DFT results

Crystal  Space group  System  Method  Median heat-carrier MFP [nm]  Median speed of heat-carrying phonons [km s⁻¹]  Median τph (heat carriers) [ps]
double perovskite Sr2CoTeO6  -  T = 300 K  r2SCAN+U  14  2.8  4.4
Ca2Sc2Si2O  I4/mmm, No. 139  T = 600 K  DFT (r2SCAN)  23  4.0  4.4
La3LuBeS7  P63  at 600 K  DFT (r2SCAN)  24  2.3  7.4
HoCrTeO6  P-31c  at 600 K  r2SCAN+U  24  2.9  7.9
strontium magnesium arsenide Sr2MgAs2  Cmc21, No. 36  T = 600 K  r2SCAN+rVV10  15  2.2  5.6
YS2  P21/c  at 600 K  DFT (r2SCAN)  6.0  2.8  2.1
4H-ZnSe  P63mc, No. 186  T = 300 K  DFT (r2SCAN)  120  2.2  56
Ca3Si2O7  P21/c  at 300 K  DFT (r2SCAN)  12  3.6  3.4
Ti3GeO8  C222, No. 21  T = 600 K  DFT (r2SCAN)  16  3.8  3.2
MnOF  P41212, No. 92  T = 300 K  r2SCAN+U  26  3.6  6.0
rubidium palladium selenide Rb2PdSe2  Immm, No. 71  T = 300 K  r2SCAN+rVV10  18  1.9  8.8